Q: What does BEEF-vdW give for HfNb2N3 (P-6m2)?
A: The unit cell volume is 132.9 Å³, the number of atoms in the cell is 12 and the volume per atom is 11.07 Å³.

Task: estimate the MACE-MPA-0 (machine-learned potential) result for Tl2MnCl5Br (I4mm).
Answer: cell volume 506.9 Å³ and number of formula units Z 2